trigonal LaInGe2 (#164); DFT-PBEsol; cell volume V 194.5 Å³; number of atoms in the cell 8; volume per atom 24.32 Å³
tetragonal YRh2Sn (#139); r2SCAN+rVV10; cell volume V 142.3 Å³; number of atoms in the cell 8
Ag2PbSnCl6 (R3); DFT-HSE06; cell volume V (hexagonal axes) 875.3 Å³; number of atoms in the cell 30; volume per atom 29.18 Å³
rhombohedral ZrMo4 (#166); DFT-PBEsol; cell volume V (hexagonal axes) 243.8 Å³; number of atoms in the cell 15
tetragonal RbLi2CuSe2 (#107); DFT-r2SCAN; cell volume V (12 atoms) 295.4 Å³; volume per atom 24.62 Å³
clinocervantite (SbO2); DFT-PBE; cell volume V 329.7 Å³; number of atoms in the cell 24
CdSnGe2As4 (I-4); DFT-r2SCAN; cell volume V (16 atoms) 428.0 Å³; volume per atom 26.75 Å³
LiAlO2 (R-3m); DFT-r2SCAN; cell volume V (hexagonal axes, 12 atoms) 116.4 Å³
orthorhombic BaBi2O4 (#63); DFT-HSE06; cell volume V (28 atoms) 483.4 Å³; volume per atom 17.26 Å³
monoclinic ordered Bi3Te1.5S2.5 (#8); rev-vdW-DF2; cell volume V 824.0 Å³; number of atoms in the cell 28
orthorhombic HfTaP2 (#59); DFT-r2SCAN; cell volume V 131.8 Å³; number of atoms in the cell 8
rhombohedral Y3ScRh8 (#160); DFT-r2SCAN; cell volume V (hexagonal axes, 36 atoms) 620.3 Å³